a learned potential (on structures that it relaxed and DFT didn't) predicts that tetragonal AgIn₃As₂Se₂ [#115] (ion: Ag, by: vacancy, directions: 1) has an Ag vacancy migration barrier along the lowest-energy path (machine-learning potential) of 0.73 eV.